{"compound": "Sr6SnGe2", "space_group": "Immm", "method": "r²SCAN", "cell volume (Z = 4) [Å³]": 1303}